Calculations on AgInSeS [Cc] with r2SCAN+rVV10 and r2SCAN yield an elastic constant C46 of -1.7 GPa. Calculations on PdAg6 [R-3m] with r²SCAN (remark: elastically unstable) yield an elastic constant C11 of 177 GPa, an elastic constant C12 of 89.3 GPa, an elastic constant C13 of 67.0 GPa, an elastic constant C33 of 198 GPa, an elastic constant C44 of 20.0 GPa and an elastic constant C14 of 32.2 GPa.